crystal, symmetry, system, theory, remark, result
SrPdGa11, C2/m, -, DFT (r2SCAN), -, calculated band gap 0.0 eV
BeCd4S5, I-4m2, -, PBEsol+U, -, electron effective mass 0.16 m_e
Ac2CdOsO8, P-1, -, r2SCAN shifted to the HSE06 gap, -, refractive index at long wavelengths 2.72; electronic permittivity 7.42; refractive index at 589 nm 3.63; birefringence at long wavelengths 0.232; birefringence at 589 nm 0.860; onset of direct absorption at 1 per μm 1.93 eV
InGa4AlP6, P3m1, -, DFT (r2SCAN), -, lowest optical phonon at the zone centre (negative if imaginary) 44.64 cm⁻¹; mean lattice thermal conductivity at 300 K 42.01 W/(m K); lattice thermal conductivity across the c axis at 300 K 50.08 W/(m K); mean lattice thermal conductivity at 300 K with a single isotope of each element 43.23 W/(m K)
Ca3Zn3Te2O12, Ia-3d, O vacancy, r2SCAN with HSE06 band edges, further charges may be stable, transition level above valence band (+2/+1) 2.03 eV; transition level below conduction band (+2/+1) 2.20 eV; transition level above valence band (+1/0) 2.25 eV; transition level below conduction band (+1/0) 1.98 eV
ZrFe2Si2, I4/mmm, -, DFT (r2SCAN), -, largest spin moment within a sphere 2.56 μB
Ni2B3, P63/mmc, -, MS-B86bl, -, volume 8 Å³/atom
ordered Mg0.5Hg0.5S, P3m1, "S vacancy defect (VS), Wyckoff 1a (0, 0, 0.63), at the chemical potential limit that most favors the defect", r2SCAN with HSE06 band edges, -, formation energy with Fermi level in mid gap 0.85 eV
trigonal lithium potassium sulfate, -, valence-band holes, r2SCAN + spin-orbit coupling, -, Seebeck coefficient at 300 K (doping 1e+18 per cm³) 762 μV/K; Seebeck coefficient at 300 K (doping 1e+19 per cm³) 564 μV/K; Seebeck coefficient at 300 K (doping 1e+20 per cm³) 367 μV/K; Seebeck coefficient at 300 K (doping 1e+21 per cm³) 181 μV/K
MgLaPt2P2, P-3m1, -, DFT (LDA), -, formation energy -1.1 eV/atom
Na2Zn(SeO4)2·2H2O, P-1, -, hybrid DFT (HSE06), -, calculated band gap 5.5 eV
Cs2Ag2ThS4, C2/m, -, r2SCAN+rVV10 shifted to the HSE06 gap, -, refractive index at 589 nm (nearly perpendicular to the ab plane) 2.33; refractive index at 589 nm (along b) 2.45; refractive index at 589 nm (at 4° from a) 2.50